formula & space group & system & method & result \\
\hline
MgO$_{16}$Ti$_{3}$V$_{5}$ & P1, #1 & - & r2SCAN+U & ΔE$_{f}$ -2.76 eV atom⁻¹ \\
Ni$_{3}$YZn$_{9}$ & C2/m, #12 & - & r2SCAN & (ρλ)_max (worst transport axis) 15.1 ×10⁻¹⁶ Ω m² \\
HInO$_{4}$Se & P-1, #2 & - & r2SCAN+rVV10 & DFT (r2SCAN+rVV10) work of adhesion to the silver (001) surface 0.53 J/m2; γ$_{int}$ with Ag(001) (r²SCAN+rVV10) 1.14 J/m2; adhesion-to-cohesion ratio for contact with silver (001) at the r²SCAN-rVV10 level 0.21 \\
NiAs-type BaO & P6$_{3}$/mmc, #194 & O-site P (P$_\text{O}$), 1 in every 24 substituted & r2SCAN & theoretical HOMO-LUMO gap 0.822 eV \\
C$_{10}$H$_{12}$N$_{4}$O$_{3}$ & P2$_{1}$, #4 & - & r2SCAN+rVV10 & valence-band separation E$_{v1}$ − E$_{v2}$ 0.00 eV \\
InBiS2 & R-3m & +1.6% biaxial strain in the (0001) plane & r2SCAN & theoretical electronic band gap 0.00 eV \\
Ba$_{2}$F$_{2}$MnTe$_{2}$ & P-4m2, #115 & - & r2SCAN+rVV10 & shear modulus μ 22.3 GPa; E 57.3 GPa; negative ratio of transverse to axial strain 0.29; ρ$_{calc}$ 5.48 g/cm^3; modulus of hydrostatic compression 43.5 GPa; Ranganathan–Ostoja-Starzewski anisotropy index 1.2 \\
PtSeSn & Pca2$_{1}$, #29 & - & r2SCAN & isochoric specific heat capacity (298 K) 0.182 J/(g K) \\
MoPtZn & P4mm, #99 & - & PBEsol & room-temperature resistivity 25.4 μΩ-cm \\
RbGdSeS & R3m & - & r2SCAN+rVV10 shifted to the HSE06 gap & RI (long-wavelength limit) 2.23; ε$_{inf}$ 4.98; n at 589 nm 2.36; double refraction at long wavelengths 0.109; birefringence value (Δn) at λ = 589 nm 0.152; Abbe value 12 \\
thortveitite (O$_{7}$Sc$_{2}$Si$_{2}$) & C2/m, #12 & biaxially strained by +3% in the (100) plane, cell otherwise fixed & PBEsol & energy difference ΔE with respect to the unstrained lattice 22.22 meV/atom; avg. in-plane stress (+ = tension) 9.845 GPa \\
NiGeTe & Pmn21 & - & r2SCAN & single-crystal elastic constant C11 148 GPa; single-crystal elastic constant C12 90.3 GPa; single-crystal elastic constant C13 38.0 GPa; single-crystal elastic constant C22 131 GPa; single-crystal elastic constant C23 60.7 GPa; single-crystal elastic constant C33 214 GPa \\